KHCl2 [R-3m] | r2SCAN+D3(BJ) | unit cell volume (hexagonal axes, 12 atoms): 353.3 Å³ | volume per atom: 29.44 Å³
tetragonal Fe5B2Si [No. 140] | GGA-PBE | unit cell volume (Z = 4): 315.9 Å³
rhombohedral LaGd(NH2)6 [No. 148] | r2SCAN+rVV10 | unit cell volume (hexagonal axes, 60 atoms): 577.8 Å³ | volume per atom: 9.630 Å³
monoclinic Sb2Te2Se [No. 11] | r²SCAN | unit cell volume (10 atoms): 323.6 Å³
rhombohedral strontium titanium oxide SrTiO3 [No. 160] | AM05 | unit cell volume (hexagonal axes): 178.8 Å³ | number of formula units Z: 3
PbSrTi2O6 [P4/mmm] | r²SCAN | unit cell volume (10 atoms): 121.1 Å³
monoclinic TaSi3C2Ge2 [No. 6] | GGA-PBE | unit cell volume: 117.1 Å³ | number of atoms in the cell: 8 | volume per atom: 14.63 Å³
tetragonal MoCo3Al2 intermetallic [No. 123] | r²SCAN | unit cell volume (6 atoms): 70.13 Å³
Cd2Zn3STe4 [R3m] | optB88-vdW | unit cell volume (hexagonal axes, 30 atoms): 896.6 Å³
NiPtSiP2Se [Pca21] | r2SCAN+rVV10 | unit cell volume: 370.3 Å³ | number of atoms in the cell: 24
cubic manganese copper nitride MnCu3N [No. 221] | GGA-PBEsol | unit cell volume: 57.13 Å³ | number of atoms in the cell: 5
orthorhombic MnFe5Co6 intermetallic [No. 65] | PET-OMat-S (machine-learned potential) | unit cell volume: 247.1 Å³ | number of formula units Z: 2
Rh6NiPt [Cmmm] | r2SCAN+rVV10 | unit cell volume (16 atoms): 215.9 Å³
Ti4RhAu3 [I4/mmm] | optPBE-vdW | unit cell volume (Z = 2): 263.2 Å³
rhombohedral gallium scandium nitride GaScN2 [No. 160] | GGA-PBEsol | unit cell volume (hexagonal axes): 153.9 Å³ | number of formula units Z: 3
rhombohedral NiCuSn6 intermetallic [No. 148] | r²SCAN | unit cell volume (hexagonal axes, 24 atoms): 551.1 Å³
tetragonal Pt2CuAl intermetallic [No. 119] | GGA-PBEsol | unit cell volume (8 atoms): 110.9 Å³
rhombohedral ZrSi3C4 [No. 160] | mBEEF | unit cell volume (hexagonal axes, 24 atoms): 279.7 Å³
TiMn [Pm-3m] | r²SCAN | unit cell volume (Z = 1): 27.78 Å³
tetragonal Ac2HfN2S2 [No. 139] | SevenNet-l3i5+D3(BJ) (machine-learned potential) | unit cell volume: 270.0 Å³ | number of atoms in the cell: 14
tetragonal Zn2SiTe4 [No. 121] | r2SCAN+rVV10 | unit cell volume (Z = 2): 417.1 Å³ | volume per atom: 29.79 Å³
rhombohedral Ge3Si3C2 [No. 160] | MACE-MPA-0 (machine-learned potential) | unit cell volume (hexagonal axes): 388.4 Å³ | number of formula units Z: 3
tetragonal ordered Hf0.5Zr0.5N [No. 123] | GGA-PBE | unit cell volume (4 atoms): 47.58 Å³ | volume per atom: 11.89 Å³
monoclinic Se [No. 5] | optB88-vdW | unit cell volume (6 atoms): 161.2 Å³
HgMnIO6 [C2] | r²SCAN | unit cell volume (Z = 2): 229.0 Å³
orthorhombic barium lanthanum indium selenide BaLa2In2Se7 [No. 55] | HSE | unit cell volume (24 atoms): 667.7 Å³
Mg26ZnS27 [F-43m] | r²SCAN | unit cell volume (Z = 4): 4875 Å³
zinc-blende BeTe | r²SCAN | unit cell volume: 181.6 Å³ | number of atoms in the cell: 8
monoclinic Ni3Cu2Ga intermetallic [No. 12] | SevenNet-l3i5 (machine-learned potential) (remark: doubtful) | unit cell volume (12 atoms): 137.2 Å³ | volume per atom: 11.43 Å³
tetragonal scandium niobium vanadium silicide Sc4Nb3VSi4 [No. 121] | GGA-PBEsol | unit cell volume: 422.0 Å³ | number of atoms in the cell: 24
orthorhombic SrAlB3O7 [No. 67] | r²SCAN | unit cell volume: 422.9 Å³ | number of atoms in the cell: 48
monoclinic Ga2SSe2 [No. 8] | r²SCAN | unit cell volume: 242.7 Å³ | number of formula units Z: 2